{"compound": "ferroelectric orthorhombic ZrO2(110) with a cubic SrMg(110) overlayer", "method": "r2SCAN+rVV10 with HSE06 band edges", "remark": "this method failed a lab check: a barrier's change between two metals on one substrate", "n-SBH [eV]": 0.702, "p-SBH [eV]": 4.80}
{"compound": "Au5SiSb", "space_group": "P4/mmm", "system": "121Sb Mössbauer spectrum", "method": "DFT (r2SCAN)", "isomeric shift of Sb referred to InSb [mm/s]": -4.46, "nuclear quadrupole coupling constant of antimony [mm/s]": 1.93, "electric field gradient V_zz at Sb [×10²¹ V/m²]": -4.41, "asymmetry parameter of the electric field gradient at Sb": 0.00}
{"compound": "CrHfGe", "space_group": "I4/mmm", "method": "DFT (r2SCAN)", "plasma energy [eV]": 3.27, "root-mean-square Fermi velocity [×10⁵ m/s]": 4.20, "figure of merit ρ_0λ [×10⁻¹⁶ Ω m²]": 20.7, "ħω_p,min [eV]": 2.55, "maximum Drude plasma frequency [eV]": 3.58, "best-axis ρλ [×10⁻¹⁶ Ω m²]": 17.0}
{"compound": "Ge–Sb–S glass (44 at.% Ge, 20 at.% Sb and 36 at.% S)", "method": "r2SCAN+rVV10", "remark": "a learned potential made the glass; its conductivities tend to be high", "Cahill-Pohl minimum thermal conductivity at 300 K [W/(m K)]": 0.44, "glass-limit thermal conductivity from Cahill's formula for T ≫ Θ_D [W/(m K)]": 0.46, "longitudinal wave velocity [km s⁻¹]": 3.31, "transverse speed of sound [km s⁻¹]": 1.89}
{"compound": "C5H4INO", "space_group": "Pna2_1", "method": "r2SCAN+rVV10", "mean C Bader volume [Å^3]": 10.4, "mean H Bader volume [Å^3]": 5.5, "mean O Bader volume [Å^3]": 18.0, "mean N Bader volume [Å^3]": 14.7, "mean I Bader volume [Å^3]": 42.1}
{"compound": "WFe2Ba3O9", "space_group": "P6_3mc", "system": "300 K", "method": "r2SCAN+U", "lattice thermal conductivity (k_L) [W/(m K)]": 2.7, "phonon thermal conductivity of the isotopically pure crystal [W/(m K)]": 2.8, "phonon thermal conductivity for a grain size of 100 nm [W/(m K)]": 2.2, "phonon thermal diffusivity D_ph [mm²/s]": 1.1, "C_V [MJ/(m³ K)]": 2.47, "anharmonic linewidth/frequency (heat-capacity-weighted, %)": 2.8}
{"compound": "Hf5Co4In", "space_group": "P4/mmm", "method": "DFT (r2SCAN)", "modulus of the Co atomic spin moment with SO coupling [Bohr magnetons]": 1.46}
{"compound": "MnCu4Te4 (001)", "space_group": "I-42m", "system": "film 5.9 angstroms in thickness", "method": "hybrid DFT (HSE06)", "total magnetic moment per atom [Bohr magnetons per atom]": 0.4}